Computed values

Compound; Space group; Functional; Calculated onset above band gap [eV]; Onset of direct absorption at 10 per μm [eV]; Direct absorption at 589 nm [per μm]; Efficiency of an ideal solar cell 0.5 μm thick by direct absorption [%]
RbAlUS4; P-1; r2SCAN+rVV10 shifted to the HSE06 gap; 0.00; 3.59; 0.00; 14.9
Ra2PoSe2; I4/mmm; r2SCAN shifted to the HSE06 gap + spin-orbit coupling; 0.61; 2.77; 0.91; 14.2
silicon clathrate IV; -; r2SCAN shifted to the HSE06 gap; 0.71; 3.02; 0.052; 10.7
Tl4SiS4; Cc; r2SCAN+rVV10 shifted to the HSE06 gap; 0.28; 2.98; 0.00; 7.6